{"formula": "bcc Ta", "xc": "LAK", "cell volume V (2 atoms) [Å³]": 38.03}
{"formula": "AgIn", "sg": "Pm-3m", "xc": "PBE", "unit-cell volume (2 atoms) [Å³]": 43.57}
{"formula": "tetragonal zinc beryllium selenide Zn3BeSe4", "sg": "I-42m", "xc": "r²SCAN", "unit cell volume [Å³]": 339.2, "number of formula units Z": 2, "volume per atom [Å³]": 21.20}
{"formula": "CsRbF4", "sg": "Cmmm", "xc": "LDA", "cell volume (12 atoms) [Å³]": 215.8}
{"formula": "monoclinic Br1 Hg1 I1", "sg": "Cc", "xc": "r2SCAN+rVV10", "cell volume V [Å³]": 436.8, "number of formula units Z": 4}
{"formula": "tetragonal Li1 Na1 Ra1 Se4 Sn1", "sg": "I-4", "xc": "r²SCAN", "conventional cell volume (Z = 2) [Å³]": 471.4}
{"formula": "monoclinic Mg1 O6 Si2 Zn1", "sg": "C2/c", "xc": "PBEsol", "cell volume V (40 atoms) [Å³]": 438.1}
{"formula": "orthorhombic Hf6CdAg5 intermetallic", "sg": "Cmm2", "xc": "PET-OMat-S (machine-learned potential)", "volume of the unit cell (24 atoms) [Å³]": 478.2}
{"formula": "trigonal C2 Sc3 Te2 Y1", "sg": "P3m1", "xc": "r²SCAN", "conventional cell volume (8 atoms) [Å³]": 154.5}
{"formula": "monoclinic La4Ru2Au intermetallic", "sg": "Cc", "xc": "r²SCAN", "unit cell volume (28 atoms) [Å³]": 761.9}
{"formula": "monoclinic scandium titanium silicide Sc2Ti3Si4", "sg": "P21/c", "xc": "r2SCAN+rVV10", "unit-cell volume [Å³]": 293.9, "number of atoms in the cell": 18}
{"formula": "trigonal C2 Mo3 Sn2 Ti1", "sg": "P3m1", "xc": "r²SCAN", "unit cell volume (Z = 1) [Å³]": 118.1}
{"formula": "akimotoite (MgSiO3)", "sg": "R-3", "xc": "HSE06+D3", "cell volume V (hexagonal axes) [Å³]": 255.9, "number of atoms in the cell": 30}
{"formula": "Pb2Hg2Zn3Te7", "sg": "R3m", "xc": "SOGGA", "cell volume (hexagonal axes, Z = 3) [Å³]": 1423}
{"formula": "monoclinic scandium lead germanide Sc2Pb3Ge", "sg": "Pm", "xc": "PET-MAD-S 1.6 (machine-learned potential)", "conventional cell volume (6 atoms) [Å³]": 144.8}
{"formula": "tetragonal Na1 O4 Sb1 Tl2", "sg": "I-4", "xc": "HSE06", "volume of the conventional unit cell (16 atoms) [Å³]": 325.0, "volume per atom [Å³]": 20.31}
{"formula": "orthorhombic lanthanum lutetium sulfide LaLuS3", "sg": "Pnma", "xc": "HSE06", "conventional cell volume (Z = 4) [Å³]": 488.8}
{"formula": "La2Ge2Se", "sg": "R-3m", "xc": "HSE06", "unit cell volume (hexagonal axes, Z = 3) [Å³]": 387.4}
{"formula": "rhombohedral strontium lead sulfide SrPb3S4", "sg": "R-3m", "xc": "r2SCAN+rVV10", "unit cell volume (hexagonal axes) [Å³]": 637.5, "number of formula units Z": 3}
{"formula": "orthorhombic As1 Ga2 In3 Sb4", "sg": "Imm2", "xc": "PET-MAD-S 1.6 (machine-learned potential)", "volume of the unit cell [Å³]": 623.5, "number of formula units Z": 2, "volume per atom [Å³]": 31.18}
{"formula": "rhombohedral rubidium iridium selenide RbIrSe2", "sg": "R3m", "xc": "PBEsol", "cell volume V (hexagonal axes) [Å³]": 283.2, "number of atoms in the cell": 12}
{"formula": "MgSnZn2Te4", "sg": "I-4", "xc": "PET-OMAD-S (machine-learned potential)", "unit cell volume (Z = 2) [Å³]": 528.5}
{"formula": "tetragonal cesium lithium manganese telluride CsLiMnTe2", "sg": "I-4m2", "xc": "LC-ωPBE", "remark": "not the ground state", "volume of the conventional unit cell [Å³]": 324.6, "number of atoms in the cell": 10}
{"formula": "NbIr2Al3", "sg": "P4/mmm", "xc": "r²SCAN", "cell volume V [Å³]": 86.92, "number of atoms in the cell": 6}
{"formula": "monoclinic Al3 As3 Ga1 P1", "sg": "Pm", "xc": "LDA", "unit cell volume (8 atoms) [Å³]": 174.1}
{"formula": "orthorhombic LaY7Sc2 intermetallic", "sg": "Immm", "xc": "r²SCAN", "unit cell volume (20 atoms) [Å³]": 644.8}
{"formula": "W3Mo3Al2C4", "sg": "P-3m1", "xc": "HSE06", "conventional cell volume [Å³]": 147.3, "number of atoms in the cell": 12, "volume per atom [Å³]": 12.27}
{"formula": "monoclinic Al1 As3 Ga2 In3 N3", "sg": "Cm", "xc": "BEEF-vdW", "unit cell volume (24 atoms) [Å³]": 472.2}
{"formula": "trigonal Au2AgGa2 intermetallic", "sg": "P-3m1", "xc": "HSE06", "remark": "doubtful: it relaxed to a cell whose proportions differ from the given one's by over 8%", "unit-cell volume (5 atoms) [Å³]": 94.96}
{"formula": "Pt2S2SeTe", "sg": "Pm", "xc": "optB88-vdW", "unit cell volume [Å³]": 129.4, "number of formula units Z": 1, "volume per atom [Å³]": 21.56}
{"formula": "tetragonal potassium indium telluride KInTe2", "sg": "I4/mcm", "xc": "r2SCAN+rVV10", "unit cell volume (16 atoms) [Å³]": 542.6}
{"formula": "tetragonal VHg2Ga intermetallic", "sg": "P4/mmm", "xc": "HSE06", "unit cell volume [Å³]": 70.42, "number of formula units Z": 1}